{"formula": "LiCaCoH6", "sg": "F-43m", "xc": "r2SCAN", "cell volume [Å³]": 307.6, "number of formula units Z": 4}
{"formula": "Hf3Cu2Ag", "sg": "P4/nmm", "xc": "r2SCAN", "unit cell volume [Å³]": 211.9, "number of formula units Z": 2}
{"formula": "NaIn3P2Te2", "sg": "P-4m2", "xc": "r2SCAN", "conventional cell volume (Z = 1) [Å³]": 251.2, "volume per atom [Å³]": 31.40}
{"formula": "FeBa3O5", "sg": "Fmmm", "xc": "r²SCAN+U", "conventional cell volume [Å³]": 1245, "number of formula units Z": 8}
{"formula": "TaRhO4", "sg": "I4_1md", "xc": "r2SCAN", "volume of the conventional unit cell [Å³]": 269.3, "number of formula units Z": 4}
{"formula": "Pd4Cu3BaO12", "sg": "Im-3", "xc": "r²SCAN+U", "unit cell volume [Å³]": 429.6, "number of atoms in the cell": 40}
{"formula": "V2GaC", "sg": "P63/mmc", "xc": "optB88-vdW", "unit cell volume (8 atoms) [Å³]": 95.65}
{"formula": "HfCdCu2O4", "sg": "P-3m1", "xc": "MACE-MPA-0 (machine-learned potential)", "conventional cell volume (8 atoms) [Å³]": 113.6}
{"formula": "MgCu2SiSe3S", "sg": "Pmn2_1", "xc": "r2SCAN", "volume of the unit cell [Å³]": 337.6, "number of atoms in the cell": 16, "volume per atom [Å³]": 21.10}
{"formula": "B1 indium mononitride", "xc": "PBE+D3(BJ)", "conventional cell volume (8 atoms) [Å³]": 101.7}
{"formula": "tetragonal PbTiO3", "sg": "P4mm", "xc": "r²SCAN+U", "volume of the conventional unit cell (Z = 1) [Å³]": 66.25}
{"formula": "diantimony tritelluride", "sg": "P2_1/m", "xc": "HISS", "cell volume [Å³]": 353.2, "number of formula units Z": 2}